First-principles data

crystal; symmetry; method; remark; magnetic moment [μB/formula unit]
LiCuMnO4; Imma; r2SCAN+U; -; 1.00
InSiO3; P-31m; r2SCAN meta-GGA; -; 0.00
LiRuO4; Cmcm; r2SCAN meta-GGA; -; 1.00
rock-salt LiBr; Fm-3m; r2SCAN+rVV10; -; 0.00
VRuFe2; P4/mmm; MS1; "doubtful; another spin order may be lower"; 2.63
K5Ag3F12; C2/m; r2SCAN meta-GGA; -; 0.00
MnIrRhSn; Pmmm; r2SCAN meta-GGA; not the ground state; 4.77
VPd2; Cmcm; r2SCAN meta-GGA; -; 0.00
ThMn2GaSi; I4mm; r2SCAN meta-GGA; -; 0.00
FeAu3; Pmmn; HSE06 hybrid DFT; another spin order may be lower; 3.59
NaNiPtSi3; P-3m1; r2SCAN+rVV10; -; 0.00
CrAlH6; R-3; r2SCAN meta-GGA; another spin order may be lower; 3.00